## Na2CdUBr8 (P2/m)
r2SCAN+U results
hole effective mass m_h* at 14° from [001]: 9.6 m_e
m_h* along b: 11 m_e
m_h at 14° to the (100) plane normal: 17 m_e

## Cl11La6Pd (C2/m, #12)
r2SCAN+rVV10 results
hole effective mass along the c axis: 0.90 m_e
m_h* (⊥ bc plane): 7.4 m_e
m_h* along b: 23 m_e

## GdPaO4 (R-3m)
r2SCAN results
effective hole mass parallel to the ab plane: 4.1 m_e
hole effective mass along the c axis: 6.3 m_e

## Ba2NpMoO6 (C2/m)
r2SCAN+U results
m_h* (⊥ bc plane): 2.1 m_e
m_h* along b: 4.6 m_e

## C4H6N2OS (P212121)
r2SCAN+rVV10 results
m_h* along b: 2.4 m_e
hole effective mass along a: 6.2 m_e
hole effective mass along the c axis: 9.4 m_e

## B2Cs2HfO6 (R-3m, #166)
r2SCAN+rVV10 results
effective hole mass parallel to the ab plane: 1.3 m_e

## Sc2IBr2 (C2/m)
r2SCAN+rVV10 results
hole effective mass at 24° from [101]: 2.7 m_e
m_h* along b: 5.2 m_e
hole effective mass at 7° from [10−1]: 39 m_e

## AgS2Tl3 (C2/m, #12)
r2SCAN+rVV10 results
hole effective mass m_h* at 19° from [001]: 0.33 m_e
m_h* along b: 1.6 m_e
m_h at 19° to the (100) plane normal: 2.0 m_e

## CrO4S (Cmcm, #63)
r2SCAN+U results
hole effective mass along a: 1.3 m_e
hole effective mass along the c axis: 28 m_e

## H6MgMnRb2 (P-3m1, #164)
r2SCAN results
effective hole mass parallel to the ab plane: 8.0 m_e

## AlH6MgNa (P42nm, #102)
r2SCAN results
effective hole mass parallel to the ab plane: 1.5 m_e
hole effective mass along the c axis: 27 m_e

## Ca2GeN4Si (I-4, #82)
r2SCAN results
effective hole mass parallel to the ab plane: 2.4 m_e
hole effective mass along the c axis: 1.3 m_e

## Rb2RuO4 (Pnma)
r2SCAN results
m_h* along b: 43 m_e

## Rb2GaTiCl6 (C2/m)
r2SCAN+U+rVV10 results
m_h* along b: 14 m_e
hole effective mass along a: 18 m_e

## AlF6In (R-3, #148)
r2SCAN results
effective hole mass parallel to the ab plane: 9.2 m_e
hole effective mass along the c axis: 9.5 m_e

## O7Sr3Zr2 (I4/mmm, #139)
r2SCAN results
effective hole mass parallel to the ab plane: 2.5 m_e
hole effective mass along the c axis: 1.2 m_e

## K3S6Tl2U (P-1, #2)
r2SCAN+rVV10 results
hole band mass in a direction inclined at 3° to [100]: 11 m_e

## CuLi2S4Ta (Pmn21, #31)
r2SCAN results
hole effective mass along the c axis: 4.6 m_e
hole effective mass along a: 5.7 m_e
m_h* along b: 14 m_e

## AgS2Y (I41md, #109)
r2SCAN results
effective hole mass parallel to the ab plane: 0.42 m_e
hole effective mass along the c axis: 5.0 m_e

## CdHK2S4Sb (P-1, #2)
r2SCAN+rVV10 results
hole effective mass at 3° from [011]: 1.3 m_e
m_h at 3° to the (100) plane normal: 3.3 m_e
hole effective mass at 10° from [01−1]: 21 m_e

## C6H24Cl6N3Sb (P-1, #2)
r2SCAN+rVV10 results
hole band mass in a direction inclined at 8° to [100]: 10 m_e

## CsEuO8W2 (C2/c, #15)
r2SCAN results
hole mass 7° off the ab-plane normal: 2.6 m_e
m_h* along b: 6.2 m_e
hole band mass in a direction inclined at 7° to [100]: 9.2 m_e

## CsScSe3Zn (Cmcm, #63)
r2SCAN+rVV10 results
hole effective mass along a: 0.25 m_e
hole effective mass along the c axis: 1.1 m_e
m_h* along b: 5.8 m_e

## AlBa2LaTe5 (Cmc21, #36)
r2SCAN+rVV10 results
m_h* along b: 0.28 m_e
hole effective mass along a: 1.8 m_e
hole effective mass along the c axis: 2.3 m_e